compound & symmetry & theory & remark & magnetic moment [μB per formula unit] \\
\hline
ZrNbO4F & P2221 & r²SCANh & - & 0.00 \\
RhPtAs & P-62m & r2SCAN meta-GGA & - & 0.00 \\
CaPdCl4 & P-42_1m & r²SCAN+rVV10 & - & 0.00 \\
Mn2AsP & Pmma & r2SCAN meta-GGA & - & 7.01 \\
Ce2YScO6 & P3m1 & r2SCAN meta-GGA & another spin order may be lower & 2.0 \\
L12 FeNi3 & Pm-3m & rSCAN & - & 5.20 \\
TlCu(CN)2 & P2_1/c & HSE06 hybrid DFT & - & 0.00 \\
GeSi4As4 & I-4 & r²SCANh & - & 0.00 \\
LaSn2 & Cmmm & DFT (PBEsol) & - & 0.00 \\
Cr13CoP6 & P3m1 & DFT (PBE) & - & 0.00 \\
Mn6Fe3Sb8 & C2 & r2SCAN meta-GGA & - & 29.48 \\
PuP2O7 & Pa-3 & r2SCAN meta-GGA & - & 4.0 \\
LuHfNbO6 & Pc & HSE06 hybrid DFT & - & 0.00 \\
Mo3TcC4 & P-6m2 & r2SCAN meta-GGA & - & 0.00 \\
phenacite-type Ge3N4 & - & r²SCAN+rVV10 & - & 0.00 \\
TlMn7O12 & Im-3 & PBE+U & - & 26.6 \\
CoSiN2 & Pna2_1 & r²SCAN+rVV10 & - & 0.00 \\
La2MgPd2 & P4/mbm & DFT (PBE) & - & 0.00 \\
FeCo2 & C2/m & HISS & - & 6.81 \\
Fe3Al2Si3O12 & Ia-3d & r2SCAN meta-GGA & - & 4.0 \\
TaRu5Si4 & P4/mmm & r2SCAN meta-GGA & - & 0.00 \\
Co3NiSi2 & Pm & DFT-LDA & another spin order may be lower & 1.14 \\
La2Ni5Os2B6 & C2/m & DFT (PBE) & - & 0.00 \\
FeHfZrS5 & C2/m & r²SCAN+rVV10 & - & 0.00 \\